DFT results

r2SCAN predicts that GaAlP₂ (P4̄m2) has a S_vib at 50 K of 6.0 J/(mol K), a S_vib at 100 K of 23.2 J/(mol K), a S_vib at 200 K of 60.8 J/(mol K), a S_vib at 298 K of 91.6 J/(mol K), a S_vib at 600 K of 155.2 J/(mol K) and a S_vib at 1000 K of 204.8 J/(mol K).

r2SCAN+rVV10 gives MgCdTeSe (Cc) a S_vib at 50 K of 30.0 J/(mol K), a S_vib at 100 K of 68.0 J/(mol K), a S_vib at 200 K of 123.6 J/(mol K), a S_vib at 298 K of 160.4 J/(mol K), a S_vib at 600 K of 228.4 J/(mol K) and a S_vib at 1000 K of 278.8 J/(mol K).

r2SCAN predicts that calcium tellurate (CaTeO4) (Pbcn) has a S_vib at 50 K of 7.2 J/(mol K), a S_vib at 100 K of 26.4 J/(mol K), a S_vib at 200 K of 72.0 J/(mol K), a S_vib at 298 K of 111.6 J/(mol K), a S_vib at 600 K of 199.2 J/(mol K) and a S_vib at 1000 K of 271.8 J/(mol K).

r2SCAN predicts that CsSb2F7 (C2/c) has a S_vib at 50 K of 58 J/(mol K), a S_vib at 100 K of 133 J/(mol K), a S_vib at 200 K of 249 J/(mol K), a S_vib at 298 K of 332 J/(mol K), a S_vib at 600 K of 495 J/(mol K) and a S_vib at 1000 K of 619 J/(mol K).